First-principles data

With DFT-r2SCAN, we obtain for the 193Ir Mössbauer spectrum of IrNi2MgO6 (R3) an isomer shift against Ir metal (Ir) of 0.35 mm/s. Calculations on chalcopyrite GaAgS2 (I-42d) with DFT-r2SCAN yield a field gradient Vzz (Ag) of 5.40 ×10²¹ V/m², a field gradient's asymmetry (Ag) of 0.00, a field gradient Vzz (Ga) of -0.128 ×10²¹ V/m², a field gradient's asymmetry (Ga) of 0.01, a quadrupole coupling size (Ga) of 0.528 MHz and a highest NQR line (Ga) of 0.264 MHz. With DFT-r2SCAN, we obtain for Al6C3N2 (R-3m) a reflectance (450 nm) of 22 %, a reflectance (550 nm) of 21 %, a reflectance (633 nm) of 20 % and a reflectance (650 nm) of 20 %. Calculations on GaY3Si3 (Imm2) with DFT-r2SCAN yield a phonon-limited resistivity at 300 K of 32.0 μΩ cm. Calculations on N migration by the vacancy mechanism in SnO2 (rutile, on O's site, paired with a vacancy of O, charge +1) with RPA+ on HSE06's orbitals (remark: this method missed its lab check) yield a migration barrier (along [0 0 1]) of 2.01 eV. Calculations on Ca2SeS (P4/mmm) (at 600 K) with DFT-r2SCAN yield a median free path (heat carriers) of 16 nm, a median speed (heat carriers) of 2.9 km/s and a median lifetime (heat carriers) of 6.3 ps. Calculations on HP-Bi2O3 (P31c) with DFT-HSE06 yield a calculated band gap of 2.63 eV. As measured, Bi2O3 (α, monoclinic, P21/c) has a band gap of 2.8 eV. With DFT-HSE06, we obtain for SnPb3S4 (P4/mmm) a lowest optical phonon at the zone centre (negative if imaginary) of -103.6 cm⁻¹. Calculations on a lead-on-aluminum substitution (PbAl) in AlB2As3 (I-4m2) (1/9 substitution) with MACE-MPA-0+D3(BJ) (machine-learned potential) yield a substitution energy of 1.44 eV. Calculations on CrGdPoO6 (P-31c) with DFT-r2SCAN yield a distance to the next valence band of its spin of 0.00 eV. With r²SCAN+rVV10, we obtain for C14H14N4O4Zn (Cc) a shear modulus of 4.2 GPa, a Young's modulus of 11.6 GPa, a Poisson ratio of 0.37, a density of 1.63 g/cm³, a hydrostatic bulk modulus of 12.6 GPa and a universal anisotropy index of 1.3. Calculations on Na2CaVO(PO4)2 (Pnma) with r²SCAN+U yield a Curie Weiss temperature of -0.28 K. With DFT-r2SCAN, we obtain for GaNb5Sb2 (I4/mcm) a resistivity times mean free path along worst axis of 23.1 ×10⁻¹⁶ Ω m². Calculations on a (100)-oriented Co4MgSc surface (F-43m) (terminated by a half layer of Mg, with 2 Co beneath) with DFT-r2SCAN yield a surface energy of 2.09 J/m2. Calculations on a (100) slab of Pd2PtHf (thickness ≈ 10 Å, indexed as {110} in the underlying tetragonal cell, Ag substituted for the outermost Pd) with DFT-r2SCAN yield a density of states within about 0.2 eV of the Fermi level of 0.483 states/eV per atom. Calculations on SrGe2O5 (P-1) with DFT-r2SCAN yield a highest phonon frequency of 865 cm-1, a mean phonon frequency of 386 cm-1, a Debye temperature of the mean phonon frequency of 741 K, a widest phonon gap of 51 cm-1, a zero point energy of 71.8 meV/atom and an isochoric specific heat at 298 K of 0.471 J/(g K). Calculations on a (100)-oriented PbCs4O4 surface (P21/c) (Cs-terminated, with Cs and O beneath) with r²SCAN+rVV10 yield a tensile surface stress averaged over directions of 0.6 N/m. With PET-OMat, Reuss's bound at 300 K, on a structure that the potential relaxed and DFT didn't, we obtain for GaTi2N MAX phase a bulk modulus of 138 GPa. Experimentally, GaTi2N (P63/mmc) has a bulk modulus of 189 GPa (anvil cell compression). With DFT-r2SCAN, we obtain for ZnAu6Sr (P4/mmm) an electrons per atom (filled shells, Au 5d) of 9.8, a band centre from the Fermi level (filled shells, Au 5d) of -4.53 eV, an electrons per atom (filled shells, Zn 3d) of 10 and a band centre from the Fermi level (filled shells, Zn 3d) of -7.76 eV. With DFT-r2SCAN, we obtain for a (010)-oriented SnAg2Pd3 surface (Cmmm) (t_film = 18.4 Å) a surface energy of 1.24 J/m2. Calculations on HfBaSe3 (Pbca) with r²SCAN+rVV10 yield a formation energy of -1.91 eV/atom. With DFT-r2SCAN, we obtain for Au2PtBa5O (Cmc21) an electrons per atom (filled shells, O 2p) of 5.2 and a band centre from the Fermi level (filled shells, O 2p) of -3.60 eV. With r²SCAN+D4, we obtain for AlInPAs (P3m1) ([1-100]–[0001] shear strain: +4.5%) a mean electronic relative permittivity of 8.933 and a long-wavelength refractive index (mean over directions) of 2.989. With r²SCAN+rVV10, we obtain for C12H10Cl2N6O8 (P-1) a field gradient Vzz (Cl) of 0.63 ×10²¹ V/m², a field gradient's asymmetry (Cl) of 0.40, a quadrupole coupling size (Cl) of 1.24 MHz and a highest NQR line (Cl) of 0.635 MHz. Calculations on CoIrFe4Si2 (P-4m2) with DFT-HSE06 yield a net magnetic moment of 1.54 μB/atom. With r²SCAN with spin–orbit coupling, we obtain for conduction electrons in ordered In0.75Al0.25As (P-43m) (remark: The undoped crystal's own electrons and holes change the coefficient by 10 μV/K or more up to 10¹⁸ per cm³ at 900 K, and the second set's often at heavier doping and lower temperature too. Those values hang on the gap, and on giving electrons and holes the same relaxation time. r2SCAN usually makes a gap too narrow. HSE06 gives these bands a gap of 0.93 eV) a highest power factor over relaxation time (300 K) of 0.87 ×10¹⁰ W/(m K² s), a highest power factor over relaxation time (600 K) of 2.4 ×10¹⁰ W/(m K² s) and a highest power factor over relaxation time (900 K) of 4.8 ×10¹⁰ W/(m K² s). With DFT-r2SCAN, we obtain for VSrHO2 (P4/mmm) a hole mass (in the ab plane) of 2.0 m_e and a hole mass (along c) of 5.6 m_e. Calculations on the (0001) surface of Sr3(AsO4)2 (R-3m) (ending in Sr over 3 O) with DFT-r2SCAN yield a tensile surface stress averaged over directions of 0.0 N/m. Calculations on a (110)-oriented NiFeAs4 surface (P2/m) with DFT-r2SCAN (remark: on (110), N next to Fe, H to As) yield a barrier to splitting adsorbed NH3 in r2SCAN of 1.38 eV, a barrier to splitting gaseous NH3 in r2SCAN of 0.60 eV, an energy of NH3's fragments side by side in r2SCAN of 0.41 eV and a transition-state energy for splitting NH3 in r2SCAN of 0.604 eV. Calculations on a tin-on-indium substitution (SnIn) in InScS3 (Cmc21) with r²SCAN+rVV10 with HSE06 band edges yield a zero phonon line (hole capture at charge -1) of 1.51 eV, a relaxation energy (hole capture at charge -1) of 0.72 eV, a mean phonon energy (hole capture at charge -1) of 24 meV, a lower bound on the Huang Rhys factor (hole capture at charge -1) of 29.8, a classical barrier to nonradiative capture (hole capture at charge -1) of 0.22 eV and an emission peak if radiative (hole capture at charge -1) of 0.80 eV. Calculations on W5Nb (Cmmm) with DFT-r2SCAN yield a colour CIELAB (L*) of 79, a colour CIELAB (a*) of 2, a colour CIELAB (b*) of 3 and a colour CIELAB (C*) of 3. Calculations on GaRhCoZr (F-43m) with r²SCAN with spin–orbit coupling yield a magnetic anisotropy constant of -0.76 MJ/m³ and a magnetic anisotropy energy of -0.28 meV per magnetic atom.